Calculated properties

1. CaNi<sub>2</sub>As<sub>2</sub>O<sub>8</sub> (R-3): HSE06 sizes of the largest moments within atomic spheres (Ni) 1.72 μB
2. SnAl<sub>2</sub>MgO<sub>6</sub> (P-3m1), at p = 3 GPa: rev-vdW-DF2 volume 10.9 Å³/atom